Within r2SCAN+rVV10, alpha-rubidium telluride is found to have a principal EFG component Vzz at the Te site of 1.88 ×10²¹ V/m² and a Te quadrupolar asymmetry parameter ηQ of 0.83.

Measurements on PdIn (Pm-3m) find a band gap of 0 eV (B2, a metal, no gap). Within r2SCAN, PdIn in No. 221 is found to have a calculated Eg of 0.00 eV.

Within r2SCAN, LiDyO2 in No. 14 is found to have a B0 of 116 GPa.

B1 thorium monoarsenide was studied in Eliashberg theory (on r2SCAN's linear response, with PBEsol's spin-orbit correction), where its γ (r2SCAN, with SOC correction if any) equals 4.67 mJ/(mol K²), its anisotropic Eliashberg Tc (r2SCAN, with any spin-orbit correction) equals 0.3 K, its electron-phonon mass enhancement parameter λ equals 0.41, its superconducting transition temperature from isotropic Eliashberg theory equals 0.3 K, its intrinsic London penetration depth from r²SCAN, with any correction for spin-orbit coupling equals 44 nm and its intrinsic coherence length ξ0 (r²SCAN, SOC-corrected where applicable) equals 2396 nm.

Within r2SCAN, ZrRu3B2 in No. 191 is found to have an unscreened Drude ħω_p of 5.05 eV, a smallest eigenvalue of the unscreened plasma frequency tensor of 4.08 eV, a lowest plasmon frequency of 9.92 eV, a solar absorptance αs (opaque) of 42 %, a T_lum (film thickness 10 nm) of 21 % and a hyperbolic bandwidth of 0.00 eV.

Within r2SCAN, Na2LiAgSe2 in No. 72 is found to have a ⟨q_Bader⟩(Na) of 0.85 e, a ⟨q_Bader⟩(Li) of 0.88 e, a ⟨q_Bader⟩(Ag) of 0.13 e and a ⟨q_Bader⟩(Se) of -1.35 e.

a (110)-oriented AgInSeS surface in No. 24 (AgInSe2 termination above S, from the bulk band edges) was studied in r2SCAN+rVV10, where its valence band maximum below the vacuum level equals 5.75 eV.

Within r2SCAN, NiCrTiS4 in No. 74 (600 K) (remark: metallic, and in good metals electrons carry most of the heat; the lattice part leaves out scattering by electrons, so may be too high) is found to have a phononic part of the thermal conductivity of 3.1 W/m-K, a κ_lat without phonon-isotope scattering of 3.1 W/m-K, a lattice thermal conductivity κL for 100 nm grains of 2.2 W/m-K, a thermal diffusivity of the lattice of 1.3 mm²/s, an isochoric volumetric heat capacity of 2.35 MJ/(m³ K) and an anharmonic phonon linewidth as a percentage of phonon frequency (weighted by heat capacity) of 4.9.

Within r2SCAN, RbCrUO6(OH)·H2O in No. 14 is found to have a F_vib including zero-point energy at 50 K of 117 meV per atom, a F_vib including zero-point energy at 100 K of 114 meV per atom, a F_vib including zero-point energy at 200 K of 101 meV per atom, a F_vib including zero-point energy at 298 K of 82 meV per atom, a F_vib including zero-point energy at 600 K of -10 meV per atom and a F_vib including zero-point energy at 1000 K of -181 meV per atom.

Mn2FeGe3 in No. 65 was studied in r2SCAN, where its largest atom-resolved magnetic moment equals 2.44 μB, its saturation magnetic polarisation Js equals 0.81 T, its absolute value of the spin polarization at EF equals 6 % and its energetic preference for ferromagnetism over the lowest-lying alternative ordering equals 8 meV per magnetic atom.

A N interstitial in hexagonal antiperovskite Ba3SbN was studied in r2SCAN+rVV10 with HSE06 band edges, where its number of singly occupied orbitals in the +2 charge state equals 1, its number of singly occupied orbitals in the 0 charge state equals 1 and its number of singly occupied orbitals in the -1 charge state equals 0.00.

Within r2SCAN+rVV10, I4mm BaSrTi2O6(110) [perovskite (100)] on Pm-3m BaSnO3(100) is found to have a work of interfacial separation of 2.87 J/m2, a shortest interatomic distance across the interface of 2.04 Å and an interface dipole potential step ΔV of -2.06 eV.

Within r2SCAN, MgIn2Se4 (magnesium indium selenide) in No. 121 (+1.6% equibiaxial strain in (110)) is found to have an atomic volume of 29.5 A^3/atom.

Within r2SCAN, Y2Pd3GaSn4 in No. 115 is found to have a density of states at the Fermi energy of 0.23 per eV per atom.

AlZr4S8 in No. 216 was studied in r2SCAN+rVV10, for the best-conducting or the mean polarisation, where its lowest plasmon energy (best-conducting or mean polarization) equals 1.31 eV.

Within HSE06, the (110) surface of PNF2 in Cmc21 (ending in F over F and P, from the bulk band edges) is found to have a valence band maximum below the vacuum level of 8.69 eV.